We ran r2SCAN meta-GGA on Cu₇Ge₃ (space group C2/m) and found that its conventional cell volume (20 atoms) is 255.2 Å³. When fluorite-type SrCl2 (space group Fm-3m) is calculated with DFT (PBEsol), the conventional cell volume is 330.5 Å³, the number of atoms in the cell is 12 and the volume per atom is 27.54 Å³. We ran r2SCAN+rVV10 on BaY4Te6 (space group Cmcm) and found that its conventional cell volume is 1437 Å³, its number of atoms in the cell is 44 and its volume per atom is 32.66 Å³. We ran HSE06 hybrid DFT on Cu₂LiAsSe₄ (space group I-4) and found that its conventional cell volume is 354.1 Å³ and its number of formula units Z is 2.